Simulation summary

HSEsol predicts that CsCdF3 (Pm-3m) has a volume of the unit cell of 87.45 Å³, a number of formula units Z of 1 and a volume per atom of 17.49 Å³.

GGA-PBE gives CaFeCoP2 (I-4m2, #119) a volume of the unit cell of 143.2 Å³, a number of atoms in the cell of 10 and a volume per atom of 14.32 Å³.

LDA gives CuAu3Al2 (Pmn2_1, #31) a volume of the unit cell (Z = 2) of 177.7 Å³.

GGA-PBEsol gives HfTaNbAl9 (Fmm2, #42) a volume of the unit cell of 769.1 Å³ and a number of atoms in the cell of 48.

rev-vdW-DF2 predicts that MoPF (P-6m2) has a volume of the unit cell (6 atoms) of 89.22 Å³ and a volume per atom of 14.87 Å³.

GGA-PBE predicts that Cs4DyV3S9 (R3, #146) has a volume of the unit cell (hexagonal axes) of 1493 Å³ and a number of formula units Z of 3.

GGA-PBEsol predicts that RhNi3Ag2 (P1) has a volume of the unit cell of 78.53 Å³ and a number of formula units Z of 1.

PET-OMat-S (machine-learned potential) gives SiC (P3m1, #156) a volume of the unit cell (Z = 5) of 104.9 Å³ and a volume per atom of 10.49 Å³.